First-principles data

Formula; Space group; System; Theory; Remark; Result
AcLa4N5; Immm, no. 71; -; DFT-r2SCAN; -; energy of formation -1.46 eV/atom
CuAgO2; C2/m, no. 12; V(Cu), in equilibrium with the phases into which the crystal would decompose; r2SCAN with HSE06 band edges; -; formation energy with Fermi level in mid gap 3.19 eV
CePbRb2Se4; P2/m, no. 10; -; r2SCAN+rVV10; -; mean electron mass 20.00 m_e
SnTa2O6; C2/c; Sn on Ta's site; r2SCAN with HSE06 band edges; further charges may be stable; "transition level above valence band (0/-1) 0.61 eV; transition level below conduction band (0/-1) 2.42 eV"
Cu5Si2S; P-1, no. 2; -; DFT-r2SCAN; -; "density 5.88 g/cm³; energy above competing phases 64 meV/atom; cohesive energy 4.11 eV/atom; states at Fermi level 0.23 per eV per atom"
Pb2Ac2O7; Fd-3m; -; r2SCAN+rVV10; -; volume 15.9 Å³/atom
Zn2Hf2C; R-3m, no. 166; -; DFT-r2SCAN; -; states at the Fermi level 0.29 per eV per atom
Na2MnFeO4; P2/m; -; r2SCAN+U; -; "energy above hull 25 meV/atom; density 4.33 g/cm³"
VSn2O6; C2/m; -; DFT-HSE06; -; energy of formation -1.90 eV/atom
ZnCu2GeSe2S2(1 1 1) surface; Fmm2, no. 42; outermost layer a half layer of Zn, subsurface Se, from the bulk band edges; DFT-r2SCAN; -; surface ionization energy 4.74 eV
C8H7O2RbTe; P21/c, no. 14; -; r2SCAN+rVV10; -; "field gradient Vzz (Rb) 3.49 ×10²¹ V/m²; field gradient's asymmetry (Rb) 0.70; quadrupole coupling size (Rb) 11.3 MHz; highest NQR line (Rb) 6.07 MHz; field gradient Vzz (Te) 65.2 ×10²¹ V/m²; field gradient's asymmetry (Te) 0.68"
CaCoC2O6; R-3, no. 148; -; r2SCAN+U and HSE06; -; "strongest infrared line 1408 cm-1; strongest infrared line's intensity 6157 km/mol; total infrared intensity 7852 km/mol; highest polar longitudinal frequency 1571 cm-1"